formula, symmetry, theory, unit-cell volume [Å³], number of atoms in the cell
HfV4C3, P63/mmc, r2SCAN meta-GGA, 178.8, 16